WFeRh₂ (#139) / r2SCAN meta-GGA / CIELAB lightness: 82 / a* (CIELAB colour): 0.00 / yellowness (b*): 1 / colour coordinate C* (CIELAB): 1
Ca₂Rh₃PtGe₄ (#115) / r2SCAN meta-GGA / CIELAB lightness: 79 / a* (CIELAB colour): 6 / yellowness (b*): 9 / colour coordinate C* (CIELAB): 11
BaPtIn₅ (#123) / r2SCAN meta-GGA / CIELAB lightness: 86 / a* (CIELAB colour): 2 / yellowness (b*): 5 / colour coordinate C* (CIELAB): 5
BaCuGe (P-6m2) / r2SCAN meta-GGA / CIELAB lightness: 83 / a* (CIELAB colour): -10 / yellowness (b*): 33 / colour coordinate C* (CIELAB): 35
Sc₆C₂O (#12) / r2SCAN meta-GGA / CIELAB lightness: 65 / a* (CIELAB colour): 9 / yellowness (b*): 5 / colour coordinate C* (CIELAB): 10
SrLa2Zn2Ga2 (R-3m) / r2SCAN meta-GGA / CIELAB lightness: 85 / a* (CIELAB colour): -3 / yellowness (b*): 2 / colour coordinate C* (CIELAB): 4
Pt4Cu3Ga2 (C2/m) / r2SCAN meta-GGA / CIELAB lightness: 82 / a* (CIELAB colour): 1 / yellowness (b*): 11 / colour coordinate C* (CIELAB): 11
Tl4Se2S (Cmcm) / r²SCAN+rVV10 / CIELAB lightness: 63 / a* (CIELAB colour): 2 / yellowness (b*): 1 / colour coordinate C* (CIELAB): 2
HfTiMo4 (F-43m) / r2SCAN meta-GGA / CIELAB lightness: 84 / a* (CIELAB colour): -1 / yellowness (b*): 3 / colour coordinate C* (CIELAB): 3
Y4ZnPSe2 (P2/m) / r2SCAN meta-GGA / CIELAB lightness: 62 / a* (CIELAB colour): 3 / yellowness (b*): 0.00 / colour coordinate C* (CIELAB): 3
HoSnGe (#63) / r2SCAN meta-GGA / CIELAB lightness: 77 / a* (CIELAB colour): 3 / yellowness (b*): 2 / colour coordinate C* (CIELAB): 4
Ti₆N₅ (#12) / r2SCAN meta-GGA / CIELAB lightness: 86 / a* (CIELAB colour): 0.00 / yellowness (b*): 6 / colour coordinate C* (CIELAB): 6
ScMg₄Pd₁₅ (#123) / r2SCAN meta-GGA / CIELAB lightness: 79 / a* (CIELAB colour): 0.00 / yellowness (b*): -6 / colour coordinate C* (CIELAB): 6
Sr2Au7Bi (P-4m2) / r2SCAN meta-GGA / CIELAB lightness: 79 / a* (CIELAB colour): 4 / yellowness (b*): 10 / colour coordinate C* (CIELAB): 11
Mg₈RhBi₂ (#12) / r2SCAN meta-GGA / CIELAB lightness: 81 / a* (CIELAB colour): -2 / yellowness (b*): 0.00 / colour coordinate C* (CIELAB): 2
Y₄GeSbTe₂ (#10) / r²SCAN+rVV10 / CIELAB lightness: 67 / a* (CIELAB colour): -1 / yellowness (b*): 5 / colour coordinate C* (CIELAB): 5